Calculated properties

According to SevenNet-0 (machine-learned potential), TiS (P-62m) has a lowest optical phonon frequency at Γ (imaginary shown as negative) of -116.1 cm^-1. At the r2SCAN level, GaAl2WHf2 (C2/m) shows an E_form of -0.40 eV per atom. According to r2SCAN, Sn4Ag3PdBa2 (P-4m2) has a resistivity–mean free path product along the worst axis of 52.0 ×10⁻¹⁶ Ω m². According to r²SCAN with HSE06 band edges, the Cr–Cd2SeTe(001) interface (remark: this method failed a lab check: a barrier's change between two contacts on one III–V crystal; this method failed a lab check: a barrier's change between two nitrides or other such compounds on Si or Ge) has an electron injection barrier of -0.14 eV and a hole injection barrier of 1.24 eV. According to r2SCAN, AlGa2InO6 (P21/m) has a calculated bandgap energy of 2.88 eV. At the r²SCAN+rVV10 level, C9H12O3S (P21) shows a single-crystal elastic constant C44 of 7.4 GPa, a single-crystal elastic constant C55 of 10.6 GPa, a single-crystal elastic constant C66 of 10.3 GPa, a single-crystal elastic constant C15 of 4.8 GPa, a single-crystal elastic constant C25 of -2.3 GPa and a single-crystal elastic constant C35 of 1.3 GPa. At the r²SCAN shifted to the HSE06 gap level, Pu3SrRb2O12 (P-1) shows a 589 nm refractive index along an indicatrix axis inclined at 25° to a of 2.09, a n (λ = 589 nm, E at 42° to b) of 2.22 and an index of refraction at 589 nm for light polarized 47° from the c-axis of 2.25. At the PBEsol+DMFT level, TaTiCrC3 (Cm) shows a largest local d moment surviving at long times in the paramagnet of 0.728 μB and a maximum short-time (τ = 0) d-shell moment of 1.998 μB. According to r2SCAN, ZnCaBa2 (P4/mmm) has a volume per atom of 43.7 Å³/atom. At the HSE06 level, GdRhO3 (Pnma) shows a calculated minimum direct band gap of 2.49 eV. At the HSE06 level, Ti2WO6 (P-31m) shows a magnetization M of 0.22 μ_B/atom. At the r²SCAN+rVV10 level, Tl2OHBr (P21/m) shows a m*_DOS (electrons) of 0.54 m0, a conduction-band effective DOS at 300 K of 1e+19 cm⁻³, a ΔE to next CB of 0.00 eV, an effective mass (holes) of 0.74 m0, a density-of-states mass md* for holes of 1.1 m0 and a valence-band effective DOS at 300 K of 3.1e+19 cm⁻³. At the r2SCAN level, Zr3Yb4O12 (P1) shows an E above hull of 0.0 meV atom⁻¹, an E_coh of 6.74 eV per atom, a crystallographic density Dx of 7.96 g/cm³ and a formation energy per atom including spin-orbit coupling of -3.646 eV per atom. At the r2SCAN level, AlZnAu4Sc2 (R-3m) shows a colour parameter L* of 79, an a* value of 5, a b* of 17 and a CIE 1976 a,b chroma of 17. According to r²SCAN+rVV10, Y6Se3S2 (R-3m) has a 4d orbital population per Y atom (occupied states) of 2.2, a 4p orbital population per Se atom (occupied states) of 4.6, an occupied Se 4p band centre relative to EF of -5.27 eV, a 3p orbital population per S atom (occupied states) of 4.6 and an occupied S 3p band centre relative to EF of -5.45 eV. According to HSE06, ordered Sr0.5Ca0.5Te2 (P4/nbm) has a calculated minimum direct band gap of 1.72 eV, a calculated band gap with SOC of 0.69 eV and a calculated minimum vertical band gap in the presence of SOC of 1.66 eV.